{"formula": "BaCa3Pt", "sg": "Pmn21", "xc": "r2SCAN+rVV10", "reflectivity for light of wavelength 450 nm [%]": 51, "reflectivity for light of wavelength 550 nm [%]": 60, "reflectivity for light of wavelength 633 nm [%]": 64, "reflectivity for light of wavelength 650 nm [%]": 65}
{"formula": "Y3Pt4In7", "sg": "C2/m", "xc": "r2SCAN", "reflectivity for light of wavelength 450 nm [%]": 50, "reflectivity for light of wavelength 550 nm [%]": 59, "reflectivity for light of wavelength 633 nm [%]": 64, "reflectivity for light of wavelength 650 nm [%]": 64}
{"formula": "ZrPd5As", "sg": "P4/mmm", "xc": "r2SCAN", "reflectivity for light of wavelength 450 nm [%]": 54, "reflectivity for light of wavelength 550 nm [%]": 60, "reflectivity for light of wavelength 633 nm [%]": 60, "reflectivity for light of wavelength 650 nm [%]": 59}
{"formula": "Zr4NS", "sg": "I41md", "xc": "r2SCAN", "reflectivity for light of wavelength 450 nm [%]": 49, "reflectivity for light of wavelength 550 nm [%]": 52, "reflectivity for light of wavelength 633 nm [%]": 51, "reflectivity for light of wavelength 650 nm [%]": 51}